Calculated properties

V2PdBaO8 (P-3) by r²SCAN -> field gradient Vzz (Ba) -4.01 ×10²¹ V/m², field gradient's asymmetry (Ba) 0.00, quadrupole coupling size (Ba) 22.9 MHz, highest NQR line (Ba) 11.4 MHz, field gradient Vzz (V) 1.44 ×10²¹ V/m², field gradient's asymmetry (V) 0.00
Zn2Ge3O8 (C2/m) by r²SCAN -> field gradient Vzz (Zn) 1.84 ×10²¹ V/m², field gradient's asymmetry (Zn) 0.55, quadrupole coupling size (Zn) 5.42 MHz, highest NQR line (Zn) 1.55 MHz
CoSc6As2 (P-62m) by r²SCAN -> field gradient Vzz (Co) 3.62 ×10²¹ V/m², field gradient's asymmetry (Co) 0.00, quadrupole coupling size (Co) 36.7 MHz, highest NQR line (Co) 7.87 MHz, field gradient Vzz (As) -0.75 ×10²¹ V/m², field gradient's asymmetry (As) 0.00
Ni12Ti (I4/mmm) by r²SCAN -> field gradient Vzz (Ti) -0.76 ×10²¹ V/m², field gradient's asymmetry (Ti) 0.00, quadrupole coupling size (Ti) 4.55 MHz, highest NQR line (Ti) 0.974 MHz
Zn2Tl3KF8 (P-3m1) by r²SCAN -> field gradient Vzz (K) -4.27 ×10²¹ V/m², field gradient's asymmetry (K) 0.00, quadrupole coupling size (K) 6.23 MHz, highest NQR line (K) 3.11 MHz, field gradient Vzz (Zn) -0.66 ×10²¹ V/m², field gradient's asymmetry (Zn) 0.00
SnSr3S4 (I4/mmm) by r²SCAN+rVV10 -> field gradient Vzz (Sn) 1.95 ×10²¹ V/m², field gradient's asymmetry (Sn) 0.00
MgFeVP4O14 (P1) by r²SCAN+U -> field gradient Vzz (V) -7.35 ×10²¹ V/m², field gradient's asymmetry (V) 0.70, quadrupole coupling size (V) 9.24 MHz, highest NQR line (V) 1.88 MHz
Ga10NiSr3 (Pmmm) by r²SCAN -> field gradient Vzz (Ni) -1.73 ×10²¹ V/m², field gradient's asymmetry (Ni) 0.04, quadrupole coupling size (Ni) 6.76 MHz, highest NQR line (Ni) 3.38 MHz
ScRh3Sn2 (P-3m1) by r²SCAN -> field gradient Vzz (Sc) -2.00 ×10²¹ V/m², field gradient's asymmetry (Sc) 0.00, quadrupole coupling size (Sc) 10.7 MHz, highest NQR line (Sc) 2.28 MHz, field gradient Vzz (Sn) 6.34 ×10²¹ V/m², field gradient's asymmetry (Sn) 0.00
Fe3MnCr4Zr4 (Amm2) by r²SCAN -> field gradient Vzz (Mn) -2.73 ×10²¹ V/m², field gradient's asymmetry (Mn) 0.19, quadrupole coupling size (Mn) 21.8 MHz, highest NQR line (Mn) 6.50 MHz
KSiBO4 (P31c) by r²SCAN -> field gradient Vzz (K) -0.67 ×10²¹ V/m², field gradient's asymmetry (K) 0.00, quadrupole coupling size (K) 0.980 MHz, highest NQR line (K) 0.490 MHz, field gradient Vzz (Si) 0.45 ×10²¹ V/m², field gradient's asymmetry (Si) 0.00
Sn2AgAs3 (Cc) by r²SCAN+rVV10 -> field gradient Vzz (Ag) 3.28 ×10²¹ V/m², field gradient's asymmetry (Ag) 0.58
C12H12N4O8P2Zn2 (P2_1/c) by r²SCAN+rVV10 -> field gradient Vzz (Zn) 1.27 ×10²¹ V/m², field gradient's asymmetry (Zn) 0.71, quadrupole coupling size (Zn) 3.74 MHz, highest NQR line (Zn) 1.04 MHz, field gradient Vzz (P) 3.11 ×10²¹ V/m², field gradient's asymmetry (P) 0.29
AuNbZr2 (P4/mmm) by r²SCAN -> field gradient Vzz (Zr) 4.05 ×10²¹ V/m², field gradient's asymmetry (Zr) 0.00, quadrupole coupling size (Zr) 17.3 MHz, highest NQR line (Zr) 5.18 MHz, field gradient Vzz (Nb) 9.78 ×10²¹ V/m², field gradient's asymmetry (Nb) 0.00
RhHoSi (Pnma) by r²SCAN -> field gradient Vzz (Rh) 4.97 ×10²¹ V/m², field gradient's asymmetry (Rh) 0.43, field gradient Vzz (Si) 1.66 ×10²¹ V/m², field gradient's asymmetry (Si) 0.03
URhTlSe3 (Cmcm) by r²SCAN+rVV10 -> field gradient Vzz (Tl) -2.29 ×10²¹ V/m², field gradient's asymmetry (Tl) 0.08, field gradient Vzz (Rh) -10.6 ×10²¹ V/m², field gradient's asymmetry (Rh) 0.67
Ni2Ge3O8 (C2/m) by r²SCAN+U -> field gradient Vzz (Ni) 4.02 ×10²¹ V/m², field gradient's asymmetry (Ni) 0.12, quadrupole coupling size (Ni) 15.8 MHz, highest NQR line (Ni) 7.90 MHz
Ta3NbMn4 (Pmmm) by r²SCAN -> field gradient Vzz (Nb) 0.62 ×10²¹ V/m², field gradient's asymmetry (Nb) 0.17, quadrupole coupling size (Nb) 4.83 MHz, highest NQR line (Nb) 0.803 MHz
Ga2RhTi (Cmcm) by r²SCAN -> field gradient Vzz (Ti) -2.31 ×10²¹ V/m², field gradient's asymmetry (Ti) 0.31, quadrupole coupling size (Ti) 13.8 MHz, highest NQR line (Ti) 2.93 MHz, field gradient Vzz (Rh) 4.57 ×10²¹ V/m², field gradient's asymmetry (Rh) 0.23
FeNb3P6O24 (R3) by r²SCAN+U -> field gradient Vzz (Fe) 0.47 ×10²¹ V/m², field gradient's asymmetry (Fe) 0.00
Rb2GeTeSeS (C2/m) by r²SCAN+rVV10 -> field gradient Vzz (Ge) -8.00 ×10²¹ V/m², field gradient's asymmetry (Ge) 0.76, quadrupole coupling size (Ge) 37.9 MHz, highest NQR line (Ge) 6.02 MHz, field gradient Vzz (Te) 68.1 ×10²¹ V/m², field gradient's asymmetry (Te) 0.01
Ga2ZnPt2Y (P-3m1) by r²SCAN -> field gradient Vzz (Y) -2.45 ×10²¹ V/m², field gradient's asymmetry (Y) 0.00, field gradient Vzz (Zn) 0.71 ×10²¹ V/m², field gradient's asymmetry (Zn) 0.00, quadrupole coupling size (Zn) 2.09 MHz, highest NQR line (Zn) 0.627 MHz
AgZr2ScN (P4/mmm) by r²SCAN -> field gradient Vzz (Sc) -6.09 ×10²¹ V/m², field gradient's asymmetry (Sc) 0.00, quadrupole coupling size (Sc) 32.4 MHz, highest NQR line (Sc) 6.94 MHz, field gradient Vzz (Zr) -15.0 ×10²¹ V/m², field gradient's asymmetry (Zr) 0.25
Sc5Co4Ag (P4/mmm) by r²SCAN -> field gradient Vzz (Ag) -6.61 ×10²¹ V/m², field gradient's asymmetry (Ag) 0.00
MnFeZn6 (P4/mmm) by r²SCAN -> field gradient Vzz (Mn) -0.24 ×10²¹ V/m², field gradient's asymmetry (Mn) 0.00, quadrupole coupling size (Mn) 1.90 MHz, highest NQR line (Mn) 0.571 MHz, field gradient Vzz (Fe) -2.74 ×10²¹ V/m², field gradient's asymmetry (Fe) 0.00
Na2CdZn2O4 (C2/m) by r²SCAN -> field gradient Vzz (Zn) -9.11 ×10²¹ V/m², field gradient's asymmetry (Zn) 0.28, quadrupole coupling size (Zn) 26.9 MHz, highest NQR line (Zn) 7.94 MHz
Fe2Rb3S4 (Pnma) by r²SCAN+rVV10 -> field gradient Vzz (Fe) 8.58 ×10²¹ V/m², field gradient's asymmetry (Fe) 0.27
La2MnAlS6 (P21/c) by r²SCAN -> field gradient Vzz (La) 4.18 ×10²¹ V/m², field gradient's asymmetry (La) 0.87, quadrupole coupling size (La) 20.8 MHz, highest NQR line (La) 4.10 MHz, field gradient Vzz (Mn) -1.15 ×10²¹ V/m², field gradient's asymmetry (Mn) 0.98
BiBa2 (I4/mmm) by r²SCAN+rVV10 -> field gradient Vzz (Bi) -6.27 ×10²¹ V/m², field gradient's asymmetry (Bi) 0.00, quadrupole coupling size (Bi) 64.0 MHz, highest NQR line (Bi) 10.7 MHz
Ir2TaHfSr (I-4m2) by r²SCAN -> field gradient Vzz (Ta) 21.2 ×10²¹ V/m², field gradient's asymmetry (Ta) 0.00, quadrupole coupling size (Ta) 1629 MHz, highest NQR line (Ta) 349 MHz
PdCoTiZr (P4mm) by r²SCAN -> field gradient Vzz (Pd) -8.14 ×10²¹ V/m², field gradient's asymmetry (Pd) 0.00, quadrupole coupling size (Pd) 130 MHz, highest NQR line (Pd) 39.0 MHz
Y(SH)S (P21/m) by r²SCAN -> field gradient Vzz (Y) -1.37 ×10²¹ V/m², field gradient's asymmetry (Y) 0.04, field gradient Vzz (H) 2.20 ×10²¹ V/m², field gradient's asymmetry (H) 0.02, quadrupole coupling size (H) 0.152 MHz, highest NQR line (H) 0.114 MHz